Simulation summary

rhombohedral gold copper tin antimonide Au2Cu2SnSb [R3m, rhombohedral] by GGA-PBEsol (remark: without LO-TO splitting) -> top zone-centre optical mode 186 cm⁻¹